crystal	symmetry	functional	remark	Pugh's ratio B/G	longitudinal sound velocity v<sub>L</sub> [km s⁻¹]	transverse sound velocity [km s⁻¹]	mean sound speed [km s⁻¹]	characteristic Debye temperature Θ [K]	lower limit of lattice thermal conductivity [W m⁻¹ K⁻¹]
orthorhombic C<sub>8</sub>H<sub>5</sub>KO<sub>4</sub>	#29	r2SCAN+rVV10	-	2.47	3.72	1.91	2.14	287	0.85
triclinic C<sub>12</sub>H<sub>12</sub>Na<sub>2</sub>O<sub>14</sub>Rb<sub>2</sub>	#2	r2SCAN+rVV10	-	1.76	4.26	2.42	2.69	364	1.0
rhombohedral MnZn<sub>4</sub>Se<sub>5</sub>	#160	DFT (r2SCAN)	-	2.40	4.36	2.25	2.52	264	0.61
monoclinic zirconium ditelluride	#12	r2SCAN+rVV10	metallic, and in good metals electrons carry most of the heat	1.89	3.91	2.18	2.43	242	0.52
monoclinic Bi<sub>6</sub>ZnO<sub>16</sub>S<sub>2</sub>	#5	DFT (r2SCAN)	-	1.82	3.48	1.96	2.18	267	0.69
hexagonal Ni<sub>4</sub>LaCaSi<sub>2</sub>	#187	DFT (r2SCAN)	metallic, and in good metals electrons carry most of the heat	2.31	5.21	2.73	3.05	353	0.90
trigonal Mo<sub>4</sub>W<sub>2</sub>Ta<sub>3</sub>	#164	DFT (r2SCAN)	metallic, and in good metals electrons carry most of the heat	2.34	5.31	2.77	3.10	364	0.94
hexagonal Zn<sub>2</sub>Nb	#194	DFT (r2SCAN)	metallic, and in good metals electrons carry most of the heat	1.68	5.75	3.31	3.68	446	1.1
monoclinic SnN<sub>2</sub>S<sub>2</sub>	#12	r2SCAN+rVV10	-	1.54	3.42	2.02	2.24	238	0.53
xenotime-type lanthanum phosphate	-	DFT (r2SCAN)	-	3.44	6.05	2.77	3.12	387	1.1
Zn3Ni2Mn4O12	C2/c	r2SCAN+U	-	2.61	7.06	3.56	3.99	545	1.7
monoclinic SnZnSbP	#9	r2SCAN+rVV10	-	1.79	4.49	2.54	2.83	283	0.60